We ran DFT-PBEsol on a neutral Si monovacancy (next to 2 Mo, 5 Si and 3 W) in ordered W₀.₅Mo₀.₅Si₂ [C2/m] (36-atom host supercell) and found that its density of states within about 0.4 eV of the Fermi level is 0.299 states/eV per atom.

When LaCo₂ [R3̄m] is calculated with DFT-PBE, the density is 8.70 g/cm³, the energy above competing phases is 43 meV/atom, the cohesive energy is 4.79 eV/atom and the states at Fermi level is 0.86 per eV per atom.

We ran DFT-PBEsol on D022 TaAl3 [I4/mmm] (at 6 GPa) and found that its resistivity times mean free path, ρλ (along c) is 43.43 10⁻¹⁶ Ω m².

When ordered CdS₀.₅Se₀.₅ [P4̄m2] is calculated with DFT-PBEsol, the lattice constant a is 4.216 Å, the lattice constant c is 5.957 Å, the density is 5.267 g/cm³, the mean distance to the nearest neighbour is 2.561 Å, the shortest distance from Se to its first shell of neighbours is 2.624 Å and the longest distance from Se to its first shell of neighbours is 2.624 Å.

When InNbS₂ [P6̄m2] is calculated with DFT-PBEsol, the resistivity at 300 K is 55.6 μΩ cm.

We ran a learned potential, on a structure that the potential relaxed and DFT didn't on Bi₂HgOF₆ [C2/c] and found that its volume by a learned potential, on a structure that it relaxed and DFT didn't is 15.84 Å³ per atom, its formation energy by a learned potential, on a structure that it relaxed and DFT didn't is -1.882 eV per atom and its energy above rivals by a learned potential, on a structure that it relaxed and DFT didn't is 108 meV per atom.

When rock-salt ScN [Fm-3m] is calculated with DFT-r2SCAN, the calculated smallest direct gap is 1.313 eV. In the lab, ScN (Fm-3m) shows a smallest direct gap of 2.1 eV (rock-salt).

When a 2D sheet of ZrSeTe (2L, θ = 180°, Se atop Te) is calculated with DFT (LDA), the density of states within about 0.2 eV of the Fermi level is 0.251 states/eV per atom.

We ran r²SCAN, from the optical spectrum on YRuAsO [P4/nmm] (wavelength: 633, thickness: 10) and found that its plasma energy of the free electrons is 2.81 eV.

When Th₂₇As₂O₅₁ [I4̄m2] is calculated with DFT-r2SCAN, the formation energy is -3.98 eV per atom.

We ran DFT-PBEsol on Hf₄CN₃ [I4/mmm] and found that its density is 13.72 g/cm³ and its states at Fermi level is 0.27 per eV per atom.

When chalcopyrite GaP₀.₅As₀.₅ is calculated with PET-OMAD-S (machine-learned potential), the volume is 21.3 Å³ per atom.

We ran DFT-PBEsol on MgNiZn [Imma] and found that its formation energy is -0.27 eV per atom.

When Na₄FeO₅ [P1̄] is calculated with r²SCAN+U, the volume is 12.1 Å³ per atom.

When Lu₂ZnHfO₆ [P2₁/c] is calculated with r²SCANh, the volume is 11.9 Å³ per atom.

When Ca2C [Pnma] is calculated with DFT-r2SCAN, the net magnetic moment is 0.00 μB per atom.